First-principles data

* AgZnInTe3 [I-42d]: r2SCAN magnetic moment 0.00 μB per formula unit
* BaTl2O (barium thallium oxide) [P4/nmm, #129]: r2SCAN magnetic moment per formula unit 0.00 μB
* CuSnF6 (copper tin fluoride) [P-31c, #163]: PBEsol (remark: another spin order may be lower) magnetic moment 1.00 μB per formula unit
* DyFeSi [P4/nmm]: r2SCAN (remark: 4f moments left out) total magnetic moment 0.00 μB/formula unit
* RbNiMoF6 (rubidium nickel molybdenum fluoride) [F-43m, #216]: r²SCANh net moment 5.00 μB/formula unit
* Mg3ZnV2O8 (magnesium zinc vanadium oxide) [R-3m, #166]: r2SCAN (remark: another spin order may be lower) net magnetic moment 2.00 μB per formula unit
* MnInAlS4 [I-4]: r2SCAN total spin moment 0.00 μB/formula unit
* Mn4IrPt3 intermetallic [I4/mmm, #139]: PBE magnetic moment per formula unit 0.00 μB
* Co2NiCu [P4mm]: PBEsol net moment per formula unit 3.61 μB
* radium telluride (RaTe) [Cmcm, #63]: r2SCAN net moment per formula unit 0.00 μB
* Na3Mn2BiO6 (sodium manganese bismuth oxide) [C2, #5]: HSE06 total spin moment 0.00 μB/formula unit
* Co2FeSi (cobalt iron silicide) [P4_2/mmc, #131]: optB88-vdW (remark: another spin order may be lower) magnetic moment 4.71 μB/formula unit
* L21 Fe2MnSi: PBEsol (remark: in its own antiferromagnetic order) net moment 0.00 μB/formula unit
* Ba5Bi3O11 (barium bismuth oxide) [Amm2, #38]: r2SCAN total spin moment 0.00 μB/formula unit
* RuAsS [P21]: r²SCAN+rVV10 total magnetic moment per formula unit 0.00 μB
* LaMn2SiN [Cmcm]: HSE06 net moment m per formula unit 0.00 Bohr magnetons
* Mg4AgZn intermetallic [I422, #97]: r2SCAN total spin moment 0.00 μB per formula unit
* RbGa3S5 (rubidium gallium sulfide) [I2_12_12_1, #24]: r2SCAN net magnetic moment 0.00 μB/formula unit
* LaErSeS2 [Pnma, #62]: PBE (remark: 4f moments left out) total spin moment 0.00 μB/formula unit
* Cu4SeS3 [P4mm]: r²SCAN+rVV10 net moment 0.00 μB/formula unit
* Ag2FeSnS4 [Fmm2]: HISS net moment m per formula unit 0.00 Bohr magnetons
* Ba3TiTc2O9 (barium titanium technetium oxide) [P4/mmm, #123]: r2SCAN total magnetic moment 0.00 μB per formula unit
* Ca8Ni15SiO24(O2)8 [Cm, #8]: r²SCAN+U (remark: the magnetic order is undecided) total spin moment 0.00 μB/formula unit
* ThMnSi2 (thorium manganese silicide) [Cmcm, #63]: r2SCAN total spin moment 0.00 μB per formula unit